Task: estimate the BEEF-vdW result for brownmillerite-type Ca2Fe2O5.
Answer: bulk modulus 115 GPa

Task: estimate the r2SCAN+U result for Mo2NaO8Pu (space group I-4).
Answer: volume 13.3 Å³ per atom

Q: What does r2SCAN give for a (101)-oriented surface of melilite-type Ge2MgO7Sr2?
A: The surface ionization energy is 5.64 eV.

Q: What does r2SCAN+rVV10 give for Br6CsI (space group C2/m)?
A: The hole mass (at 22° from the normal to the ab plane) is 0.40 m_e, the hole mass (along b) is 0.62 m_e and the hole mass (at 8° from [10−1]) is 4.7 m_e.

Task: estimate the r2SCAN result for Ru2TaZn (space group Fm-3m).
Answer: reflectance (450 nm) 48 %, reflectance (550 nm) 52 %, reflectance (633 nm) 50 % and reflectance (650 nm) 50 %

Q: What does r2SCAN give for a (102)-oriented surface of BiMoO4 (space group Cmcm)?
A: The surface energy is 0.81 J/m².

Q: What does r2SCAN give for Ru5Sc2Si3 (space group Cmc21)?
A: The resistivity times mean free path along worst axis is 51.8 ×10⁻¹⁶ Ω m².

Task: estimate the HSE06 result for ordered Hf0.5Ti0.5S2 (space group C2/m).
Answer: calculated layer band gap 1.27 eV